Crystal	Symmetry	Method	Result
Cs4RbKAs2	No. 187	PET-MAD-S 1.6 (machine-learned potential)	cell volume (8 atoms) 362.5 Å³
GaZrNbO6	No. 102	r²SCAN	cell volume (18 atoms) 207.5 Å³
IrO3	No. 167	r2SCAN+D3(BJ)-ATM	cell volume (hexagonal axes) 253.5 Å³; number of formula units Z 6
PtGaSe	No. 14	r²SCAN	cell volume 225.4 Å³; number of formula units Z 4; volume per atom 18.78 Å³
Sc3S4	No. 12	r²SCAN	cell volume 287.8 Å³; number of atoms in the cell 14
MgCd2ZnGe4N8	No. 81	HSE06+D3	cell volume 191.4 Å³; number of atoms in the cell 16
TaCo3	No. 139	SevenNet-0 (machine-learned potential)	cell volume (8 atoms) 96.52 Å³
Ba3Pt4In4	No. 71	r²SCAN	cell volume (22 atoms) 557.5 Å³
Zn3PbTe4	No. 186	MACE-MPA-0 (machine-learned potential)	cell volume 547.5 Å³; number of formula units Z 2
beta1-V2H	-	r²SCAN	cell volume (Z = 2) 56.94 Å³; volume per atom 9.490 Å³
PbZn3TeSSe2	No. 8	OFR2	cell volume (Z = 2) 401.7 Å³
EuCo2Ga8	No. 55	r²SCAN	cell volume (44 atoms) 700.0 Å³; volume per atom 15.91 Å³
InGaS2	P3m1	PBE+D3(BJ)	cell volume 189.7 Å³; number of formula units Z 2
SrCa3N2F2	R-3m	GGA-PBEsol	cell volume (hexagonal axes) 769.6 Å³; number of formula units Z 6
NiFe3F8	No. 164	r2SCAN+U	cell volume (12 atoms) 141.2 Å³
hexagonal GaN	-	LAK	cell volume 47.04 Å³; number of formula units Z 2
VW3MoC4N	No. 8	MACE-MPA-0 (machine-learned potential)	cell volume (20 atoms) 200.5 Å³; volume per atom 10.03 Å³
Ti2Cr	No. 63	SOGGA	cell volume (Z = 4) 173.8 Å³
LaAgSb	No. 194	AM05	cell volume 155.9 Å³; number of atoms in the cell 6
wurtz-stannite Cu2ZnSiS4	-	PBEsol+D3	cell volume (Z = 2) 279.8 Å³
Sr2MgWO6	No. 87	SevenNet-l3i5 (machine-learned potential)	cell volume (Z = 2) 258.2 Å³
RbRuO4	Pnma	r²SCAN	cell volume 430.1 Å³; number of formula units Z 4; volume per atom 17.92 Å³
Au2Ag2In	No. 156	PET-OMat-S (machine-learned potential)	cell volume 191.6 Å³; number of formula units Z 2; volume per atom 19.16 Å³
FeCo2Ni	No. 10	EAM (force field)	cell volume 44.62 Å³; number of atoms in the cell 4